Compound	Space group	System	Functional	Remark	Result	experiment
BeZn4S5	R3m	-	GGA-PBEsol	-	frequency of the lowest Γ-point optical mode (negative values denote imaginary frequencies) 51.37 1/cm; average ε∞ 5.932; directionally averaged lattice thermal conductivity κL at room temperature 21.13 W/mK; κL perpendicular to c at room temperature 22.83 W/mK; average κL at room temperature (isotopically pure) 22.71 W/mK; direction-averaged n(0) 2.436	-
Y2PtCd	Fm-3m	-	LDA	-	frequency of the lowest Γ-point optical mode (negative values denote imaginary frequencies) 37.17 1/cm	-
MgAl	P4/mmm	-	GGA-PBEsol	-	frequency of the lowest Γ-point optical mode (negative values denote imaginary frequencies) 204.1 1/cm	-
platinum monogermanide (PtGe)	C2/m	at 2 GPa	GGA-PBEsol	-	frequency of the lowest Γ-point optical mode (negative values denote imaginary frequencies) 55.85 1/cm	-
Y2NiIn	P4/mmm	-	LDA	-	frequency of the lowest Γ-point optical mode (negative values denote imaginary frequencies) 98.48 1/cm	-
ScMgPt2Al	I-4m2	-	GGA-PBEsol	-	frequency of the lowest Γ-point optical mode (negative values denote imaginary frequencies) 87.99 1/cm	-
BaCaAu2Ag2	P-3m1	-	SevenNet-l3i5 (machine-learned potential)	-	frequency of the lowest Γ-point optical mode (negative values denote imaginary frequencies) 40.10 1/cm	-
BaCuGe3	I4mm	on the lattice of BaAuGe3	r²SCAN	-	frequency of the lowest Γ-point optical mode (negative values denote imaginary frequencies) 89.07 1/cm	-
SnGeSeTe	R3m	-	GGA-PBEsol	-	frequency of the lowest Γ-point optical mode (negative values denote imaginary frequencies) 71.58 1/cm	-
Pb3SnS4	R-3m	at 8 GPa	PET-MAD-S 1.6 (machine-learned potential)	-	frequency of the lowest Γ-point optical mode (negative values denote imaginary frequencies) 48.81 1/cm	-
AlPbO3	P-31m	-	PET-MAD-S 1.6 (machine-learned potential)	-	frequency of the lowest Γ-point optical mode (negative values denote imaginary frequencies) 67.53 1/cm; directionally averaged lattice thermal conductivity κL at room temperature 7.656 W/mK; κL perpendicular to c at room temperature 9.185 W/mK; κL along the c axis at room temperature 4.597 W/mK; average κL at room temperature (isotopically pure) 7.665 W/mK	-
MgScCu4	F-43m	-2% uniaxial strain along [111]	GGA-PBEsol	-	frequency of the lowest Γ-point optical mode (negative values denote imaginary frequencies) 116.5 1/cm	-
Li2BiSbSe4	P2/m	on the lattice of Li2BiSbS4	r²SCAN	-	frequency of the lowest Γ-point optical mode (negative values denote imaginary frequencies) 51.12 1/cm	-
Sn3Si2GeN8	Cm	-	GGA-PBEsol	-	frequency of the lowest Γ-point optical mode (negative values denote imaginary frequencies) 99.05 1/cm	-
ordered PdAl0.5Ga0.5	P4/mmm	-	HSE12	-	frequency of the lowest Γ-point optical mode (negative values denote imaginary frequencies) 83.12 1/cm	-
polar orthorhombic zirconia	-	+3.6% shear strain between [001] and [010]	GGA-PBEsol	-	frequency of the lowest Γ-point optical mode (negative values denote imaginary frequencies) 119.0 1/cm; average ε∞ 5.526; direction-averaged n(0) 2.351	unstrained ZrO2 (cubic, Fm-3m): refractive index = 2.15 (probably yttria-stabilised); unstrained ZrO2 (phase not stated): electronic permittivity = 4.8 (from refractive index squared)
LaIrAs	I41md	+2% biaxial strain in the (100) plane	r²SCAN	-	frequency of the lowest Γ-point optical mode (negative values denote imaginary frequencies) 57.03 1/cm	-
Lu3GeS2	P-3m1	-	PET-OMAD-S (machine-learned potential)	-	frequency of the lowest Γ-point optical mode (negative values denote imaginary frequencies) 65.44 1/cm	-
Fe4Ag5	I4/mmm	on the lattice of Fe4Pt5	r²SCAN	-	frequency of the lowest Γ-point optical mode (negative values denote imaginary frequencies) 72.80 1/cm	-
Hf2NbC2N	I4mm	-	PET-OMAD-S (machine-learned potential)	-	frequency of the lowest Γ-point optical mode (negative values denote imaginary frequencies) 123.0 1/cm	-
CrAl3	I4/mmm	-	HISS	not the ground state; doubtful	frequency of the lowest Γ-point optical mode (negative values denote imaginary frequencies) 219.4 1/cm	-
C11b Ti2Pd	-	-	r²SCAN	-	frequency of the lowest Γ-point optical mode (negative values denote imaginary frequencies) 153.7 1/cm	-
NaIrS2	P-3m1	-	PET-MAD-S 1.6 (machine-learned potential)	-	frequency of the lowest Γ-point optical mode (negative values denote imaginary frequencies) 141.9 1/cm	-
W2Nb2C3	C2/m	-	PET-MAD-S 1.6 (machine-learned potential)	-	frequency of the lowest Γ-point optical mode (negative values denote imaginary frequencies) 89.73 1/cm	-
CaZnGa2Al	I-4m2	-1.5% biaxial strain in the (001) plane	GGA-PBEsol	-	frequency of the lowest Γ-point optical mode (negative values denote imaginary frequencies) 92.48 1/cm	-
AlB2-type titanium diboride	P6/mmm	+2.4% biaxial strain in the (10-10) plane	HSE	-	frequency of the lowest Γ-point optical mode (negative values denote imaginary frequencies) 490.1 1/cm	-
CoNi2Ga	P4/mmm	-	r²SCAN	-	frequency of the lowest Γ-point optical mode (negative values denote imaginary frequencies) 173.7 1/cm	-
KBaP	F-43m	-	HSE	-	frequency of the lowest Γ-point optical mode (negative values denote imaginary frequencies) 117.3 1/cm	-
BeZnS2	P-4m2	-	optB88-vdW	-	frequency of the lowest Γ-point optical mode (negative values denote imaginary frequencies) 143.5 1/cm	-
ScMgAu2	P4/mmm	-	AM05	-	frequency of the lowest Γ-point optical mode (negative values denote imaginary frequencies) 71.16 1/cm	-
CoPdAgIn	Pmmm	-	HISS	-	frequency of the lowest Γ-point optical mode (negative values denote imaginary frequencies) 101.3 1/cm	-
Ta3CrMo2	P4/mmm	-	GGA-PBEsol	-	frequency of the lowest Γ-point optical mode (negative values denote imaginary frequencies) 67.74 1/cm	-